Calculated properties

## La2MgO4 (Cmce)
a learned potential, harmonic, on a structure that the potential relaxed and DFT didn't results
minimum optical mode frequency at Γ from a machine-learning force field (MLFF, imaginary modes negative): 77 1/cm
MLIP highest zone-center phonon frequency without the non-analytical correction: 703 1/cm
MLIP-predicted frequency of the softest cell-doubling mode (negative for an unstable mode): -58 1/cm
wavenumber of the largest imaginary mode from a machine-learned force field (written as negative, 0 if absent): -58 1/cm
highest phonon frequency from a machine-learned interatomic potential: 728 1/cm

## LaPt2Si (Cmcm)
a learned potential, harmonic, on a structure that the potential relaxed and DFT didn't results
minimum optical mode frequency at Γ from a machine-learning force field (MLFF, imaginary modes negative): 66 1/cm
MLIP highest zone-center phonon frequency without the non-analytical correction: 393 1/cm
MLIP-predicted frequency of the softest cell-doubling mode (negative for an unstable mode): 25 1/cm
wavenumber of the largest imaginary mode from a machine-learned force field (written as negative, 0 if absent): -11 1/cm
highest phonon frequency from a machine-learned interatomic potential: 393 1/cm

## Ba3SiO (P63/mmc)
a learned potential, harmonic, on a structure that the potential relaxed and DFT didn't results
minimum optical mode frequency at Γ from a machine-learning force field (MLFF, imaginary modes negative): -53 1/cm
MLIP highest zone-center phonon frequency without the non-analytical correction: 384 1/cm
MLIP-predicted frequency of the softest cell-doubling mode (negative for an unstable mode): -28 1/cm
wavenumber of the largest imaginary mode from a machine-learned force field (written as negative, 0 if absent): -53 1/cm
highest phonon frequency from a machine-learned interatomic potential: 384 1/cm